DFT results

Compound	Space group	System	Method	Result
Ba2 S1 Se1 Sn1 Te2	Immm, #71	-	PBEsol	atomic volume 32.6 Å³/atom
vanadium tungsten oxide (V₅W₃O₂₀)	P1, #1	V–W exchange defect, charge: 0	r2SCAN+U	formation energy of a close antisite pair -0.08 eV
Ga(NH3)(NH2)F2	Aem2	-	r2SCAN+rVV10	formation energy per atom -1.10 eV per atom
CaRhSn2	Cmcm	-	the Boltzmann equation for a metal (on r2SCAN's electron-phonon coupling, with PBEsol's spin-orbit correction)	r2SCAN electron mean free path at room temperature, including any spin-orbit correction 9.9 nm; resistivity due to phonon scattering at room temperature, calculated with the r2SCAN functional and any correction for spin-orbit interaction 20.60 μΩ-cm; electrical resistivity of a square nanowire 8 nm wide at room temperature (r2SCAN, with any SOC correction) 30.1 μΩ-cm; electron momentum relaxation time at room temperature (Drude model) 14.1 fs; resistivity anisotropy ρ_max/ρ_min (r2SCAN, with any spin-orbit correction) 1.89; electrical resistivity due to phonon scattering at room temperature in the direction of highest conductivity (r²SCAN plus any spin-orbit coupling correction) 15.17 μΩ-cm